First-principles data

At the r2SCAN+rVV10 level, TlTbP2Se6 (space group P21, monoclinic) shows an electron mass (at 19° from a) of 0.98 m_e, an electron mass (along b) of 1.5 m_e and an electron mass (at 19° from the normal to the ab plane) of 2.2 m_e.

At the DFT-HSE06 level, CaV2TcO8 (space group C2/m, monoclinic) shows a largest atomic moment of 1.67 μB, a magnetisation of 0.00 T and a lead of parallel spins over the best other order of -9 meV per magnetic atom.

At the r2SCAN+rVV10 level, C14H18CdO12S2 (space group P-1, triclinic) shows a mean electron effective mass of 2.70 m_e.

According to DFT-HSE06, Ag2CdGeSe4 (space group I-4, tetragonal) has a formation energy of -0.42 eV/atom.

According to r2SCAN+rVV10, cadmium hypophosphite (space group C2/c, monoclinic) has an electron mass within layers of 2.0 m_e, an electron density of states mass of 5.6 m_e, an effective density of conduction states at 300 K of 3.3e+20 per cm³, a distance to the next conduction band of 0.53 eV, a hole mass of 4.5 m_e and a hole mass within layers of 4.0 m_e.

According to DFT-r2SCAN, NiPd3Ge4 (space group Pm) has an interband ε2 (3 eV) of 15 and an interband ε2 (5 eV) of 9.5.

At the PET-OMAD-S (machine-learned potential) level, Cu2Al3 (space group P-3m1, trigonal) (+0.8% uniaxial strain along [1-100]) shows an energy relative to the unstrained cell of 0.276 meV/atom and a uniaxial stress, positive in tension of 0.756 GPa.

At the DFT-r2SCAN level, La3PuO8 (space group Cmcm, orthorhombic) shows a sizes of spin moments (with spin-orbit coupling, Pu) of 1.05 μB.

According to r2SCAN+rVV10, the AgAlTe2(110) [I-42d]/AgInSe2(110) [I-42d] interface has a work of separation of 0.91 J/m², a shortest distance across of 2.39 Å and an interface dipole of -0.12 eV.

According to DFT (LDA), the (110) MoAl surface (space group Fd-3m, cubic) (4.4 Å film) has a work function of 4.91 eV.

According to DFT-r2SCAN, YPd2Sn2 (space group P4/nmm, tetragonal) has a plasma frequency of 5.14 eV, a rms Fermi velocity of 6.64 ×10⁵ m/s, a resistivity times mean free path of 13.1 ×10⁻¹⁶ Ω m², a lowest plasma frequency of 4.80 eV, a highest plasma frequency of 5.31 eV and a resistivity times mean free path along best axis of 12.0 ×10⁻¹⁶ Ω m².

According to DFT-r2SCAN, CeCoSiH (space group P4/nmm, tetragonal) has a volume of 14.6 Å³/atom.

At the rSCAN level, Sr2Ca2Sb2Te (space group I4/mmm, tetragonal) (remark: doubtful) shows a mean electron effective mass of 0.13 m_e.

According to DFT-r2SCAN, NaErSe2 (space group R-3m, rhombohedral) (at 300 K) has a median free path (heat carriers) of 17 nm, a median speed (heat carriers) of 1.7 km/s and a median lifetime (heat carriers) of 11 ps.

At the DFT-r2SCAN level, ScFe4Ga8 (space group I4/mmm, tetragonal) (remark: metallic, and in good metals electrons carry most of the heat) shows a bulk over shear modulus of 1.78, a longitudinal sound speed of 5.04 km/s, a transverse sound speed of 2.85 km/s, a mean sound speed of 3.17 km/s, a Debye temperature of 388 K and a minimum lattice thermal conductivity of 1.0 W/(m K).

According to DFT-HSE06, the O self-interstitial in cubic lanthanum oxide has a zero phonon line (electron capture at charge +1) of 4.56 eV, a relaxation energy (electron capture at charge +1) of 1.76 eV, an emission peak if radiative (electron capture at charge +1) of 2.80 eV and an emission width at 300 K (electron capture at charge +1) of 0.93 eV.